formula; symmetry; system; functional; remark; result
AgAlCl4; I-4; -; r2SCAN+rVV10; -; "m_e* in the ab plane 0.47 m_0; electron effective mass along c 0.46 m_0"
rhombohedral cesium hexafluorobromate(V); R-3m, No. 166; (11-20) in-plane biaxial strain of +2.25%, no out-of-plane cell relaxation; PET-OMat-S+D3(BJ) (machine-learned potential); -; softest optical mode frequency at q = 0 (negative if unstable) -35.02 cm⁻¹
Ag2AsS3; Imm2; -4.5% biaxial strain in the (100) plane, other dimensions held; HSE06; doubtful: it relaxed to a cell whose proportions differ from the given one's by over 8%; softest optical mode frequency at q = 0 (negative if unstable) 37.17 cm⁻¹
rhombohedral Sr6ScAlB6O18; R-3, No. 148; substitutional silicon impurity at the boron site, under the most favorable growth conditions for the defect; r2SCAN with HSE06 band edges; further charges may be stable; formation energy at the VBM for charge state +1 -2.70 eV
cubic AgPdMg2; Fm-3m, No. 225; -; WC; -; "density of states within about 0.2 eV of the Fermi energy 0.330 states/eV per atom; mean magnitude of the group velocity on the Fermi surface 10.88 10⁵ m/s"
YCoGe; Pnma; -; r²SCAN; metallic, and in good metals electrons carry most of the heat; "bulk modulus divided by modulus of rigidity 1.42; longitudinal wave speed c_L 5.16 km s⁻¹; v_t 3.11 km s⁻¹; mean sound velocity v_m 3.44 km s⁻¹; Debye temperature T_D 392 K; glass limit of κ_lat 0.93 W m⁻¹ K⁻¹"
cubic IrSrAs; P213, No. 198; -; r²SCAN; -; N(E_F) with SOC 0.21 per eV per atom
rhombohedral CrBaF6; R-3m, No. 166; ferromagnetic (0001) sheets with alternating magnetization; LDA; -; net magnetization 0.00 μ_B/atom
trigonal SnPbTeO6; P-31c, No. 163; -; r²SCAN; -; "Pb 6s orbital occupancy per atom 1.9; VBM-referenced center of mass of the occupied Pb 6s partial DOS -5.30 eV; Pb 6p orbital occupancy per atom 0.8; VBM-referenced center of mass of the occupied Pb 6p partial DOS -3.51 eV; Sn 5s orbital occupancy per atom 0.7; VBM-referenced center of mass of the occupied Sn 5s partial DOS -6.97 eV"
monoclinic TiAl10Ba3O20; C2/m, No. 12; at a temperature of 600 K; r²SCAN; -; "median mean free path of heat carriers 24 nm; median v_g of heat-carrying phonons 3.0 km s⁻¹; median τ of heat-carrying phonons 7.4 ps"
tetragonal CoRhTi4; P4/mmm, No. 123; -; SevenNet-l3i5 (machine-learned potential); -; volume 15.1 Å³ per atom
tetragonal PdRb2F5; P4/mmm, No. 123; -; r²SCAN; -; softest optical mode frequency at q = 0 (negative if unstable) 57.46 cm⁻¹